Computed values

PBEsol predicts that HfNbN₂ (Fd3̄m, cubic) has a shear modulus G of 165 GPa and an E of 419 GPa. r²SCAN with HSE06 band edges gives a tin vacancy in ZnSnAsP (I2₁2₁2₁, orthorhombic) (under the most favorable growth conditions for the defect) a charge-state +2 formation energy (EF at the VB maximum) of 1.64 eV, a charge-state +1 formation energy (EF at the VB maximum) of 1.86 eV, a charge-state 0 formation energy (EF at the VB maximum) of 1.74 eV, a charge-state -1 formation energy (EF at the VB maximum) of 3.48 eV, a charge-state -2 formation energy (EF at the VB maximum) of 4.76 eV and a charge-state -3 formation energy (EF at the VB maximum) of 5.85 eV. r2SCAN gives Sc₆Ge₂SbTe₃ (C2/m, monoclinic) an orbital-resolved DOS at EF for Te 5p (eV⁻¹ per Te atom) of 0.042. r2SCAN predicts that Y₂Sc₃Ru₂ (C2/m, monoclinic) has an E_f of -0.36 eV per atom.